Simulation summary

According to r2SCAN meta-GGA, a dilute Ca solute in NiGe2 (space group Cmce) (remark: it replaces Ge; with a chemical potential of 0.0 eV for the replaced atom) has a ΔH$_{sol}$ (elemental solute reference) of -0.64 eV.

According to r2SCAN meta-GGA, a dilute Ba solute in Ni3Si (space group Pm-3m) (remark: it replaces Si; with a chemical potential of -1.75 eV for the replaced atom) has a ΔH$_{sol}$ (elemental solute reference) of 4.64 eV.

At the r2SCAN meta-GGA level, a dilute Sc solute in Ba4Rh3NbO12 (space group R-3m) (remark: it replaces Nb; with a chemical potential of -9.63 eV for the replaced atom) shows a ΔH$_{sol}$ (elemental solute reference) of -8.51 eV.

According to r2SCAN meta-GGA, a dilute Se dopant in C49 HfSi$_{2}$ (space group Cmcm) (remark: it replaces Si; with a chemical potential of 0.0 eV for the replaced atom) has a ΔH$_{sol}$ (elemental solute reference) of 0.77 eV.

At the r2SCAN meta-GGA level, a dilute Ba dopant in β-W (remark: it replaces W) shows a ΔH$_{sol}$ (elemental solute reference) of 8.14 eV and a ΔV of 9.3 Å³ per solute atom.

At the r2SCAN meta-GGA level, a dilute V dopant in cubic Ni$_{2}$OTi$_{4}$ (space group Fd$\bar{3}$m) (remark: it replaces Ti; with a chemical potential of -0.5 eV for the replaced atom) shows a ΔH$_{sol}$ (elemental solute reference) of -0.24 eV.

At the r2SCAN meta-GGA level, a dilute Ba dopant in orthorhombic Cu$_{2}$Y (space group Imma) (remark: it replaces Y; with a chemical potential of -0.45 eV for the replaced atom) shows a ΔH$_{sol}$ (elemental solute reference) of 1.14 eV.

According to r2SCAN meta-GGA, a dilute As solute in orthorhombic Cu2GeSe3 (space group Imm2) (remark: it replaces Se; with a chemical potential of -0.48 eV for the replaced atom) has a ΔH$_{sol}$ (elemental solute reference) of -0.13 eV.